DFT results

With r2SCAN+rVV10, we obtain for rhombohedral GeAs₂Te₄ (space group No. 166) a total spin moment per formula unit of 0.00 μB.
Calculations on VC (space group P-6m2) with HSE03 (remark: another spin order may be lower) yield a total spin moment per formula unit of 0.89 μB.
Calculations on orthorhombic Co₇Ni₅ (space group No. 25) with DFT-HSE06 yield a total spin moment per formula unit of 17.64 μB.
Calculations on RuRh4Ga5 (space group C2/m) with DFT-r2SCAN yield a total spin moment per formula unit of 0.00 μB.
Calculations on SrCoGe3 (space group I4mm) with DFT-r2SCAN yield a total spin moment per formula unit of 0.00 μB.
Calculations on Co4GaBi (space group P-6m2) with DFT-PBE (remark: another spin order may be lower) yield a total spin moment per formula unit of 3.55 μB.
Calculations on orthorhombic Rb₃CuSi₄ (space group No. 59) with DFT-r2SCAN yield a total spin moment per formula unit of 0.00 μB.
With HISS, we obtain for perovskite NaCoF₃ (remark: not the ground state) a total spin moment per formula unit of 3.0 μB.
With DFT-r2SCAN, we obtain for orthorhombic Ti₂Ag₅Au (space group No. 65) (remark: another spin order may be lower) a total spin moment per formula unit of 2.15 μB.
Calculations on tetragonal Ru₂TiSb (space group No. 139) with r2SCAN+rVV10 (remark: the magnetic order is undecided) yield a total spin moment per formula unit of 0.98 μB.
Calculations on orthorhombic KAlSi (space group No. 62) with LAK yield a total spin moment per formula unit of 0.00 μB.
With DFT-r2SCAN, we obtain for GdAsS (space group Pnma) a total spin moment per formula unit of 0.00 μB.
With TASK, we obtain for PuIn (space group P4/mmm) (remark: other calculations of this phase find no net moment) a total spin moment per formula unit of 5.97 μB.
With r2SCAN+rVV10, we obtain for orthorhombic IrZn₂Sb (space group No. 36) a total spin moment per formula unit of 0.00 μB.
With DFT-r2SCAN, we obtain for orthorhombic LiRuPdGe (space group No. 62) a total spin moment per formula unit of 0.00 μB.
With DFT-HSE06, we obtain for orthorhombic MnFe₄Pt₃ (space group No. 25) (remark: not the ground state; doubtful: the cell isn't fully relaxed) a total spin moment per formula unit of 18.50 μB.
Calculations on monoclinic MgMn₄O₈ (space group No. 7) with r2SCAN+U yield a total spin moment per formula unit of 3.00 μB.
With r2SCAN+rVV10, we obtain for monoclinic zirconium nitride iodide (space group No. 9) a total spin moment per formula unit of 0.00 μB.
Calculations on Ru4B (space group P63/mmc) with DFT-r2SCAN yield a total spin moment per formula unit of 0.00 μB.
With DFT-r2SCAN, we obtain for hexagonal TiMo₂C₃ (space group No. 194) a total spin moment per formula unit of 0.00 μB.
With DFT-r2SCAN, we obtain for WC-type CrC (space group P-6m2) a total spin moment per formula unit of 0.00 μB.
With DFT-r2SCAN, we obtain for Y₂ZnSe₄ spinel a total spin moment per formula unit of 0.00 μB.
Calculations on hexagonal ZnTa₂N₄ (space group No. 186) with DFT-r2SCAN yield a total spin moment per formula unit of 0.00 μB.
With DFT-r2SCAN, we obtain for tetragonal Ti₃NiH (space group No. 131) (remark: the magnetic order is undecided) a total spin moment per formula unit of 0.00 μB.
With DFT-r2SCAN, we obtain for orthorhombic ZrIrZn (space group No. 63) a total spin moment per formula unit of 0.00 μB.
Calculations on orthorhombic Cu₂Ge (space group No. 62) with DFT-r2SCAN yield a total spin moment per formula unit of 0.00 μB.
With DFT-PBEsol, we obtain for orthorhombic TbSeO₃Cl (space group No. 62) (remark: other calculations of this phase find no net moment) a total spin moment per formula unit of 6.0 μB.
With DFT-r2SCAN, we obtain for LiSrAs (space group P-6m2) a total spin moment per formula unit of 0.00 μB.
Calculations on scheelite-type lead tungstate (space group No. 88) with DFT-PBE yield a total spin moment per formula unit of 0.00 μB.
With DFT-PBEsol, we obtain for tetragonal Sr₃CuFe₂O₆ (space group No. 123) (remark: another spin order may be lower) a total spin moment per formula unit of 6.7 μB.
With DFT-r2SCAN, we obtain for YTi2Ga4 (space group I4/mmm) a total spin moment per formula unit of 0.00 μB.
With DFT-r2SCAN, we obtain for triclinic AuGaZrO₄ (space group No. 1) a total spin moment per formula unit of 0.00 μB.